Computed values

compound & space group & method & remark & result \\
\hline
pseudocubic Si3P4 & P-43m & r²SCAN with spin–orbit coupling & The undoped crystal's own electrons and holes change the coefficient by 10 μV/K or more up to 10¹⁸ per cm³ at 600 K and up to 10¹⁹ at 900 K, and the second set's often at heavier doping and lower temperature too. Those values hang on the gap, and on giving electrons and holes the same relaxation time. r2SCAN usually makes a gap too narrow. HSE06 gives these bands a gap of 1.02 eV & σ/τ (undoped, 300 K) 2.7e-05 ×10¹⁸ per Ω m s; σ/τ (undoped, 600 K) 0.037 ×10¹⁸ per Ω m s; σ/τ (undoped, 900 K) 0.53 ×10¹⁸ per Ω m s \\
Ag2GeSiTe4 & Fmm2 & r²SCAN with spin–orbit coupling & The undoped crystal's own electrons and holes change the coefficient by 10 μV/K or more up to 10¹⁸ per cm³ at 300 K, up to 10¹⁹ at 600 K and up to 10²⁰ at 900 K, and the second set's often at heavier doping and lower temperature too. Those values, of which some even have their sign reversed, hang on the gap, and on giving electrons and holes the same relaxation time. r2SCAN usually makes a gap too narrow. HSE06 gives these bands a gap of 0.41 eV & σ/τ (undoped, 300 K) 0.14 ×10¹⁸ per Ω m s; σ/τ (undoped, 600 K) 1.0 ×10¹⁸ per Ω m s; σ/τ (undoped, 900 K) 2.7 ×10¹⁸ per Ω m s \\
tetragonal AlFGeSr & #129 & r²SCAN with spin–orbit coupling & The undoped crystal's own electrons and holes change the coefficient by 10 μV/K or more up to 10²⁰ per cm³ at 300 K, up to 10²⁰ at 600 K and up to 10²¹ at 900 K, and the second set's often at heavier doping and lower temperature too. Those values hang on the overlap, and on giving electrons and holes the same relaxation time. r2SCAN can close a real gap. HSE06 gives these bands no gap & intrinsic a-axis conductivity normalised by the relaxation time τ at 300 K 23 ×10¹⁸ per Ω m s; intrinsic a-axis conductivity normalised by the relaxation time τ at 600 K 31 ×10¹⁸ per Ω m s; intrinsic a-axis conductivity normalised by the relaxation time τ at 900 K 40 ×10¹⁸ per Ω m s \\
hexagonal InMgSm & #189 & DFT-HSE06 & - & σ/τ (undoped, 300 K) 52 ×10¹⁸ per Ω m s; σ/τ (undoped, 600 K) 52 ×10¹⁸ per Ω m s; σ/τ (undoped, 900 K) 53 ×10¹⁸ per Ω m s \\
Mg2CdZn2Te5 & I-4m2 & r²SCAN with spin–orbit coupling & - & intrinsic a-axis conductivity normalised by the relaxation time τ at 900 K 0.00012 ×10¹⁸ per Ω m s; undoped conductivity σ along lattice vector c divided by scattering time τ at 900 K 8.1e-05 ×10¹⁸ per Ω m s \\
orthorhombic AuBaSe3Y & #63 & HSE06 with spin–orbit coupling & - & intrinsic a-axis conductivity normalised by the relaxation time τ at 900 K 7e-05 ×10¹⁸ per Ω m s; undoped conductivity σ along lattice vector b divided by scattering time τ at 900 K 2.1e-05 ×10¹⁸ per Ω m s; undoped conductivity σ along lattice vector c divided by scattering time τ at 900 K 2.9e-05 ×10¹⁸ per Ω m s \\
orthorhombic Bi2CaO4 & #74 & HSE06 with spin–orbit coupling & - & intrinsic a-axis conductivity normalised by the relaxation time τ at 900 K 5.9e-05 ×10¹⁸ per Ω m s; undoped conductivity σ along lattice vector b divided by scattering time τ at 900 K 6.3e-05 ×10¹⁸ per Ω m s; undoped conductivity σ along lattice vector c divided by scattering time τ at 900 K 3.8e-05 ×10¹⁸ per Ω m s \\
RhSnTe & P21/c & r²SCAN with spin–orbit coupling & The undoped crystal's own electrons and holes change the coefficient by 10 μV/K or more up to 10¹⁸ per cm³ at 300 K, up to 10¹⁹ at 600 K and up to 10²⁰ at 900 K, and the second set's often at heavier doping and lower temperature too. Those values hang on the gap, and on giving electrons and holes the same relaxation time. r2SCAN usually makes a gap too narrow. HSE06 gives these bands a gap of 0.49 eV & undoped electrical conductivity over relaxation time along the best-conducting direction at 300 K 0.028 ×10¹⁸ per Ω m s; undoped electrical conductivity over relaxation time along the best-conducting direction at 600 K 0.68 ×10¹⁸ per Ω m s; undoped electrical conductivity over relaxation time along the best-conducting direction at 900 K 2.9 ×10¹⁸ per Ω m s; second-largest eigenvalue of the σ/τ tensor at zero doping and 300 K 0.014 ×10¹⁸ per Ω m s; second-largest eigenvalue of the σ/τ tensor at zero doping and 600 K 0.53 ×10¹⁸ per Ω m s; second-largest eigenvalue of the σ/τ tensor at zero doping and 900 K 2.7 ×10¹⁸ per Ω m s \\